Computed values

formula & space group & method & result \\
\hline
cobalt triphosphide skutterudite & - & r²SCAN & conventional cell volume 454.7 Å³; number of formula units Z 8; volume per atom 14.21 Å³ \\
tetragonal NiAu$_{2}$ & I4/mmm & PET-OMat-S (machine-learned potential) & conventional cell volume 92.94 Å³; number of atoms in the cell 6; volume per atom 15.49 Å³ \\